r2SCAN meta-GGA gives Zr<sub>2</sub>Ir (Pnma) a reflectance (450 nm) of 45 %, a reflectance (550 nm) of 49 %, a reflectance (633 nm) of 51 % and a reflectance (650 nm) of 51 %.

r2SCAN meta-GGA predicts that Y<sub>7</sub>Pt<sub>2</sub>Se<sub>2</sub> (Imm2) has a reflectance (450 nm) of 34 %, a reflectance (550 nm) of 43 %, a reflectance (633 nm) of 48 % and a reflectance (650 nm) of 48 %.